DFT results

When Ti3WC4 [I4/mmm] is calculated with r2SCAN, the electrons per atom (filled shells, Ti 3d) is 2.7, the band centre from the Fermi level (filled shells, Ti 3d) is -3.85 eV, the electrons per atom (filled shells, W 5d) is 4.6, the electrons per atom (filled shells, C 2p) is 3.4 and the band centre from the Fermi level (filled shells, C 2p) is -4.11 eV.
When Sr2AgAu3In4 [P-4m2] is calculated with r2SCAN, the electrons per atom (filled shells, Ag 4d) is 9.8, the band centre from the Fermi level (filled shells, Ag 4d) is -5.07 eV, the electrons per atom (filled shells, Au 5d) is 9.6, the band centre from the Fermi level (filled shells, Au 5d) is -4.83 eV, the electrons per atom (filled shells, In 5s) is 1.4 and the band centre from the Fermi level (filled shells, In 5s) is -5.58 eV.
When Sr2Pt3InGa4 [P-4m2] is calculated with r2SCAN, the electrons per atom (filled shells, Pt 5d) is 9.1, the band centre from the Fermi level (filled shells, Pt 5d) is -3.38 eV, the electrons per atom (filled shells, In 5s) is 1.0, the band centre from the Fermi level (filled shells, In 5s) is -6.30 eV, the electrons per atom (filled shells, In 5p) is 2.3 and the band centre from the Fermi level (filled shells, In 5p) is -3.61 eV.
We ran r2SCAN on W4Al11 [P-1] and found that its electrons per atom (filled shells, W 5d) is 5.4, its band centre from the Fermi level (filled shells, W 5d) is -2.26 eV, its electrons per atom (filled shells, Al 3p) is 2.1 and its band centre from the Fermi level (filled shells, Al 3p) is -3.83 eV.
We ran r2SCAN+rVV10 on C18H28N2O9 [C2] and found that its electrons per atom (filled shells, C 2p) is 2.8, its band centre from the valence band top (filled shells, C 2p) is -4.35 eV, its electrons per atom (filled shells, H 1s) is 0.6, its band centre from the valence band top (filled shells, H 1s) is -5.66 eV, its electrons per atom (filled shells, O 2p) is 4.6 and its band centre from the valence band top (filled shells, O 2p) is -3.29 eV.
We ran r2SCAN on Ba3(BO3)P [P63/mmc] and found that its electrons per atom (filled shells, Ba 5p) is 5.9, its band centre from the valence band top (filled shells, Ba 5p) is -12.97 eV, its electrons per atom (filled shells, B 2p) is 1.0, its band centre from the valence band top (filled shells, B 2p) is -5.81 eV, its electrons per atom (filled shells, P 3p) is 4.9 and its band centre from the valence band top (filled shells, P 3p) is -0.67 eV.
We ran r2SCAN on La2Mg6Sn3 [P-62m] and found that its electrons per atom (filled shells, Sn 5p) is 3.8 and its band centre from the Fermi level (filled shells, Sn 5p) is -2.29 eV.
We ran r2SCAN+U+rVV10 on CrOF [Pmmn] and found that its electrons per atom (filled shells, Cr 3d) is 4.0, its band centre from the valence band top (filled shells, Cr 3d) is -2.61 eV, its electrons per atom (filled shells, O 2p) is 5.0, its band centre from the valence band top (filled shells, O 2p) is -4.06 eV, its electrons per atom (filled shells, F 2p) is 5.6 and its band centre from the valence band top (filled shells, F 2p) is -4.84 eV.
We ran r2SCAN on ScMg3Au12 [P4/mmm] and found that its electrons per atom (filled shells, Sc 3d) is 1.9, its band centre from the Fermi level (filled shells, Sc 3d) is -3.30 eV, its electrons per atom (filled shells, Au 5d) is 9.7 and its band centre from the Fermi level (filled shells, Au 5d) is -4.86 eV.
We ran r2SCAN on Sr2Rh3PdAs4 [P-4m2] and found that its electrons per atom (filled shells, Rh 4d) is 8.4, its band centre from the Fermi level (filled shells, Rh 4d) is -2.68 eV, its electrons per atom (filled shells, Pd 4d) is 9.3, its band centre from the Fermi level (filled shells, Pd 4d) is -3.44 eV, its electrons per atom (filled shells, As 4s) is 1.7 and its band centre from the Fermi level (filled shells, As 4s) is -11.69 eV.
We ran r2SCAN+rVV10 on RbKTl2Br4 [P2/m] and found that its electrons per atom (filled shells, Rb 4p) is 6.0, its band centre from the valence band top (filled shells, Rb 4p) is -9.42 eV, its electrons per atom (filled shells, K 3p) is 6.0, its band centre from the valence band top (filled shells, K 3p) is -12.31 eV, its electrons per atom (filled shells, Tl 6s) is 2.0 and its band centre from the valence band top (filled shells, Tl 6s) is -3.31 eV.
When PrB2C2 [P4/mbm] is calculated with r2SCAN, the electrons per atom (filled shells, Pr 5d) is 1.8, the band centre from the Fermi level (filled shells, Pr 5d) is -4.00 eV, the electrons per atom (filled shells, B 2p) is 2.2, the electrons per atom (filled shells, C 2p) is 3.3 and the band centre from the Fermi level (filled shells, C 2p) is -5.13 eV.